According to r2SCAN meta-GGA, monoclinic Hf5O2N5 (C2/m, no. 12) has a ξ_clean (r²SCAN) of 2362 nm, an intrinsic London penetration depth calculated with r²SCAN of 77 nm, a twice the first moment of the Eliashberg function α²F(ω) in r2SCAN of 783 meV² and a logarithmic average phonon frequency ω_log of 29.4 meV.
At the r²SCAN+rVV10 level, hexagonal Zn(0001)/rhombohedral KSmS2(10-14) shows a shortest film–substrate distance of 2.44 Å and an interfacial dipole shift of 1.11 eV.
At the r2SCAN meta-GGA level, rhombohedral Cr2Ra3Se6 (R-3c, no. 167) shows a cell volume per atom of 28.6 Å3/atom.
According to GGA-PBEsol, tetragonal V4SnCGe4 (I-4m2, no. 119) has an electronic DOS in a window of about ±0.2 eV centered on the Fermi energy of 0.861 states/eV per atom, a spin polarization near the Fermi level of 39.49 % and a largest atomic spin magnetic moment of 1.334 μB.